Calculated properties

r2SCAN predicts that ordered Zr0.75Ti0.25Sb (space group R3, #146) has a modulus of rigidity of 59.0 GPa, an E-modulus of 150 GPa, a Poisson's ratio ν of 0.27, a ρ_calc of 7.59 g/cm³, a bulk modulus −V(∂P/∂V) of 109 GPa and an AU of 0.23.